magnesium cadmium oxide (Mg2CdO3) (Immm, no. 71) | r2SCAN0 | V/N 10.5 Å3/atom